DFT results

[r2SCAN+rVV10] Fr₂KInAs₂ (Ibam): occupied As 4s band centre relative to the VBM = -9.40 eV, arsenic 4p occupation number per atom = 4.3, occupied As 4p band centre relative to the VBM = -1.09 eV
[r2SCAN+rVV10] RbPb₂BiCl₈ (P2/m): occupied Bi 6s band centre relative to the VBM = -9.27 eV, bismuth 6p occupation number per atom = 1.8, chlorine 3p occupation number per atom = 5.5, occupied Cl 3p band centre relative to the VBM = -1.90 eV
[r2SCAN+rVV10] BiBr2Cl (C2/m): occupied Cl 3p band centre relative to the VBM = -2.01 eV
[r²SCAN] Na2Cr2US6 (C2/m): occupied S 3p band centre relative to the VBM = -3.32 eV
[r2SCAN+rVV10] BaSb2Te4 (Fdd2): occupied Te 5s band centre relative to the VBM = -10.52 eV, tellurium 5p occupation number per atom = 4.6, occupied Te 5p band centre relative to the VBM = -1.94 eV
[r2SCAN+rVV10] In₃PTe₃ (Pmn2₁): occupied Te 5s band centre relative to the VBM = -11.32 eV, tellurium 5p occupation number per atom = 4.3, occupied Te 5p band centre relative to the VBM = -2.82 eV
[r2SCAN+rVV10] Cd₂GeBr₆ (P-31m): occupied Br 4p band centre relative to the VBM = -2.41 eV
[r2SCAN+rVV10] Ba2MgUSe5 (Cmc21): occupied Se 4p band centre relative to the VBM = -2.42 eV